With r2SCAN, we obtain for Ca2CuO2Cl (R-3m) an average Bader volume of Ca of 12.8 Å^3, an average Bader volume of Cu of 21.1 Å^3, an average Bader volume of O of 16.3 Å^3 and an average Bader volume of Cl of 28.8 Å^3.
With r2SCAN, we obtain for Ti4Mo3Pd (Pmmm) a 3d-projected local density of states at the Fermi level per eV per titanium atom of 0.91, a 4d-projected local density of states at the Fermi level per eV per molybdenum atom of 1.05 and a 4d-projected local density of states at the Fermi level per eV per palladium atom of 0.18.
With r²SCAN+U, we obtain for ordered Mg0.5Zn0.5MnO3 (R3) a Zn NQCC (absolute value) of 9.62 MHz and a maximum zinc nuclear quadrupole resonance (NQR) frequency of 2.89 MHz.
With PBEsol, we obtain for the TlMo3Te3(10-10) surface (P6_3/m) an E_vac − E_F of 3.72 eV.
Calculations on Cs5AsSe4F2 (Amm2) with r²SCAN+rVV10 shifted to the HSE06 gap yield a calculated energy difference ΔE (absorption onset minus band gap) of 0.40 eV, a direct absorption edge (α = 10 μm⁻¹) of 3.33 eV, a 589 nm absorption coefficient due to k-conserving transitions of 0.00 per μm and a maximum theoretical PV efficiency for a 0.5-micrometer-thick absorber (direct absorption only) of 7.3 %.
With r²SCAN with spin–orbit coupling, we obtain for BaFeB (P4/nmm) an iron orbital moment m_orb for S ∥ a of 0.037 Bohr magnetons.
Calculations on interstitial N in Li8N2Te (I41md) (in the growth that favours it most) with r²SCAN with HSE06 band edges yield a formation energy (charge -3, Fermi level at VBM) of 10.37 eV.
Calculations on La2SnSe5 (Pbam) with r²SCAN+rVV10 yield a nearest-neighbour Sn–Se distance of 2.70 Å and a nearest-neighbour La–Se distance of 2.97 Å.
Calculations on Ca2Cu7Ga3 (P2/m) with r2SCAN yield a calculated band-gap energy of 0.00 eV.
With HSE06, we obtain for YInV2O8 (I-4m2) a calculated E_g^dir of 4.17 eV and a calculated SOC-corrected band gap of 4.17 eV.
With r2SCAN, we obtain for Ti3Sn (Cmcm) a normalized volume derivative of the magnetic moment, (V/M)(dM/dV) of 1.25 and a K of 116 GPa.
Calculations on a rhombohedral GeTe(11-20)/cubic Y3Al5O12(110) stack with r²SCAN+rVV10 yield a closest atomic contact across the interface of 1.81 Å.
With r2SCAN, we obtain for Zr7O8N4 (P-1) an elastic tensor component C11 of 310 GPa, an elastic tensor component C12 of 135 GPa, an elastic tensor component C13 of 145 GPa, an elastic tensor component C22 of 294 GPa, an elastic tensor component C23 of 129 GPa and an elastic tensor component C33 of 279 GPa.
With r²SCAN shifted to the HSE06 gap, we obtain for LuAg(CO3)2 (C2/c) a long-wavelength refractive index of 1.77, a high-frequency dielectric constant of 3.12, an optical constant n at 589 nm of 1.79, a Δn(λ → ∞) of 0.102, a birefringence Δn at 589 nm of 0.108 and an Abbe value of 53.
Calculations on Mg2NH (I4_1/amd) with r2SCAN yield a non-SOC r2SCAN band gap of 3.19 eV.
Calculations on Cd on Te's site in wurtzite CdTe (P63mc) with r²SCAN+rVV10 with HSE06 band edges yield a ZPL position for hole capture by a center of charge +1 of 0.85 eV, a Franck–Condon relaxation energy on hole trapping by the +1 charge state of 0.41 eV, an avg. phonon energy (h⁺ capture at q = +1) of 11 meV, a lower bound to the Huang-Rhys S factor for hole capture at a centre in charge state +1 of 35.7, a classical barrier for nonradiative hole capture in charge state +1 of 0.12 eV and a peak photon energy emitted if hole capture by the +1 charge state is radiative of 0.44 eV.
Calculations on C12H8CuN4O2 (P21) with r²SCAN+rVV10 yield a bulk-to-shear modulus ratio of 2.37, a speed of longitudinal sound waves of 4.01 km/s, a shear wave velocity of 2.08 km/s, a Debye-averaged speed of sound of 2.33 km/s, a Debye temperature θ_D of 316 K and a theoretical minimum κ_L of 0.95 W/(m K).
With r2SCAN, we obtain for the V2GaN(10-11) surface (P6_3/mmc) an E_surf of 1.79 J/m².
With r2SCAN, we obtain for Mo2TiN (P6_3/mmc) a N(E) within ~0.2 eV of E_F of 0.634 states/eV per atom.
Calculations on TaCo2Ga (Fm-3m) with v2-sregTM yield a net magnetization of 0.50 Bohr magnetons per atom.
With r²SCAN+U, we obtain for a random alloy of SrV0.5Ru0.5O3 (Pm-3m) an average magnitude of the local Ru spin moment (atomic spheres) of 1.06 Bohr magnetons, an average magnitude of the local V spin moment (atomic spheres) of 0.73 Bohr magnetons and an average magnitude of the local O spin moment (atomic spheres) of 0.09 Bohr magnetons.
With WC, we obtain for GaAl5SbAs5 (P3m1) (-3% biaxial strain in the (0001) plane) a V/N of 22.8 A^3/atom.
Calculations on MnTi4Te8 (C2/m) with r²SCAN+rVV10 yield a main component V_zz of the EFG tensor at Mn of -2.11 ×10²¹ V/m², a (V_xx − V_yy)/V_zz at the Mn site of 0.20, a Mn NQCC (absolute value) of 16.8 MHz and a maximum manganese nuclear quadrupole resonance (NQR) frequency of 5.00 MHz.
With r2SCAN, we obtain for Rh2Zr3Cd (Fmmm) (on the lattice of Rh2CdIn3) a min. optical phonon freq. at Γ (imag. as negative) of -86.45 cm⁻¹.
With r2SCAN, we obtain for Nb2Ir2InSb (I-42d) (at 300 K) a phonon thermal conductivity along the a axis of 16 W/(m K), a lattice contribution to the b-axis thermal conductivity of 16 W/(m K) and a lattice thermal conductivity along [001] of 15 W/(m K).
Calculations on PaOTeI (R3m) with r²SCAN+rVV10 shifted to the HSE06 gap yield a calculated energy difference ΔE (absorption onset minus band gap) of 0.10 eV, a direct absorption edge (α = 10 μm⁻¹) of 1.26 eV, a 589 nm absorption coefficient due to k-conserving transitions of 35 per μm and a maximum theoretical PV efficiency for a 0.5-micrometer-thick absorber (direct absorption only) of 23.7 %.
Calculations on a rock-salt KF(100)/cubic MgS(100) stack with r²SCAN+rVV10 with HSE06 band edges yield a valence band offset of KF with respect to MgS of -5.08 eV and a conduction band offset of KF with respect to MgS of -0.515 eV.
Calculations on antisite Be on the Cu sublattice (BeCu) in kesterite Cu2BeSnSe4 (site 2c at 0 0.5 0.25, in the growth that favours it most) with r²SCAN with HSE06 band edges yield a formation energy with the Fermi level at midgap of 0.56 eV.
With LDA against the same mixture relaxed again, we obtain for HgCo2S4 (Fd-3m) (compare: mixture) an E(compound) − E(competing-phase mixture) in DFT-LDA of 24 meV atom⁻¹.
Calculations on LiGd4AuO8 (Cmmm) with r2SCAN yield a V/N of 13.1 A^3/atom.
Calculations on NpPd2Si2 (I4/mmm) (+3.6% biaxial strain in the (110) plane) with HSE06 (remark: not the ground state) yield a calculated band-gap energy of 0.00 eV.
With r²SCAN with spin–orbit coupling, we obtain for p-type conduction in CaAgP3O9 (P-1) (remark: The holes are so heavy that they may hop rather than move in bands, which the calculation assumes) a maximum PF/τ at 300 K of 4.0 ×10¹⁰ W/(m K² s), a maximum PF/τ at 600 K of 3.5 ×10¹⁰ W/(m K² s) and a maximum PF/τ at 900 K of 3.0 ×10¹⁰ W/(m K² s).